Calculated properties

| Crystal | Space group | Method | Result |
|---|---|---|---|
| rubidium hexafluorosilicate | Fm-3m | r2SCAN | computed least direct gap 8.28 eV |
| Fe6ZnGe | P-6m2 | r2SCAN | nearest neighbours (Fe–Fe) 2.48 Å; nearest neighbours (Fe–Ge) 2.58 Å; nearest neighbours (Fe–Zn) 2.58 Å |